Computed values

SnTe (space group #62), -1% biaxial strain in the (100) plane
functional: HISS+SOC
computed electronic band gap: 0.3 eV
observed: unstrained SnTe (phase not stated): band gap = 0.3 eV (4.2 K, direct, band order inverted at L)

Zn₃Au₃Zr₂ (space group #160)
functional: r²SCAN
computed electronic band gap: 0.0 eV